Calculated properties

With HSEsol, we obtain for monoclinic La6Sb2Se3S (C2) a cell volume V of 697.2 Å³ and a number of atoms in the cell of 24.
Calculations on tetragonal W2Ru6AlGa3 (I4mm) with PET-MAD-S 1.6 (machine-learned potential) yield a unit cell volume (24 atoms) of 333.6 Å³.
With HISS, we obtain for tetragonal K2MoCl4Br2 (I4/mmm) a unit cell volume (Z = 2) of 529.0 Å³ and a volume per atom of 29.39 Å³.
With r2SCAN, we obtain for rhombohedral Y2RuIr3 (R-3m) a cell volume (hexagonal axes, Z = 3) of 320.9 Å³.
Calculations on triclinic CsMgBeF5 (P1) with HSE06 yield a volume of the conventional unit cell of 153.7 Å³, a number of atoms in the cell of 8 and a volume per atom of 19.21 Å³.
Calculations on tetragonal CrRu5Si4 (P4/mmm) with HSE06 (remark: not the ground state) yield a cell volume V of 124.5 Å³ and a number of atoms in the cell of 10.
With TM, we obtain for cubic Mg3CdTe4 (Pm-3m) a cell volume of 208.6 Å³, a number of formula units Z of 1 and a volume per atom of 26.07 Å³.
With MACE-MPA-0 (machine-learned potential), we obtain for tetragonal TeSe3 (P4/mmm) a unit cell volume (Z = 1) of 102.3 Å³.